DFT results

| compound | space group | system | functional | remark | result |
|---|---|---|---|---|---|
| Al1 C1 Nb3 | Pm-3m | - | HSE06 | - | minimum optical phonon frequency ω_min at the Γ point (imaginary modes negative) 167.6 1/cm |
| As1 La1 Rh1 | I41md | - | SevenNet-l3i5 (machine-learned potential) | - | minimum optical phonon frequency ω_min at the Γ point (imaginary modes negative) 31.34 1/cm |
| Hf1 Mo2 Pt2 Ti3 | I4mm | (110) in-plane biaxial strain of +1.2% | PBEsol | - | minimum optical phonon frequency ω_min at the Γ point (imaginary modes negative) 67.34 1/cm |
| ordered Ta0.5Nb0.5W | Fm-3m | - | PBEsol | - | minimum optical phonon frequency ω_min at the Γ point (imaginary modes negative) 164.2 1/cm; electron-phonon interaction constant lambda 0.292; electron mean free path at 300 K 15.79 nm |
| As2 Na4 Zn1 | R-3m | - | r2SCAN | - | minimum optical phonon frequency ω_min at the Γ point (imaginary modes negative) 39.10 1/cm |
| Al1 As4 Ga2 In1 | Amm2 | - | HSE06 | - | minimum optical phonon frequency ω_min at the Γ point (imaginary modes negative) 52.13 1/cm |
| Mo1 S6 Ti1 V2 | R3 | - | PBEsol | - | minimum optical phonon frequency ω_min at the Γ point (imaginary modes negative) 104.4 1/cm |
| ordered MgS0.2Te0.8 | I-4m2 | - | PET-OMAD-S (machine-learned potential) | - | minimum optical phonon frequency ω_min at the Γ point (imaginary modes negative) 37.01 1/cm; average lattice thermal conductivity at 300 K 5.543 W/m-K; lattice thermal conductivity κ_⊥ (normal to c) at 300 K 6.449 W/m-K; orientation-averaged phonon thermal conductivity at 300 K for isotopically pure material 5.688 W/m-K |
| BBr3 | P63/m | - | HSE06+D3 | - | minimum optical phonon frequency ω_min at the Γ point (imaginary modes negative) 20.14 1/cm |
| calcium dicarbide-II | C2/c | - | PBEsol | - | minimum optical phonon frequency ω_min at the Γ point (imaginary modes negative) 88.39 1/cm |
| K1 Sb3 Zn4 | P4/mmm | - | PBEsol | - | minimum optical phonon frequency ω_min at the Γ point (imaginary modes negative) -47.70 1/cm |
| Ag1 Cu4 Nb1 | F-43m | - | PET-OMAD-S (machine-learned potential) | - | minimum optical phonon frequency ω_min at the Γ point (imaginary modes negative) 81.39 1/cm |
| Mn7 Pd1 | Fm-3m | (001) in-plane biaxial strain of -3% | PBEsol | doubtful | minimum optical phonon frequency ω_min at the Γ point (imaginary modes negative) 89.40 1/cm |
| Cu5 Ni1 Pt2 | I4/mmm | ε_biax = +2% in the (100) plane, all other strains zero | PBEsol | - | minimum optical phonon frequency ω_min at the Γ point (imaginary modes negative) 59.58 1/cm |
| Cu1 Pt3 | I4/mmm | with the lattice vectors of Co3Cu | r2SCAN | - | minimum optical phonon frequency ω_min at the Γ point (imaginary modes negative) 169.6 1/cm |
| Hf3 S1 | R-3c | - | rev-vdW-DF2 | - | minimum optical phonon frequency ω_min at the Γ point (imaginary modes negative) 58.49 1/cm |